BaMgIn3 (I-4m2) by r2SCAN → E$_{f}$ -0.5 eV atom⁻¹
Ni3SnP2 (Cmc21) by r2SCAN → E$_{f}$ -0.4 eV atom⁻¹
AuBr4NbO2 (#87) by r²SCAN+rVV10 → E$_{f}$ -0.9 eV atom⁻¹
LuPdAu (I4mm) by r2SCAN → E$_{f}$ -0.9 eV atom⁻¹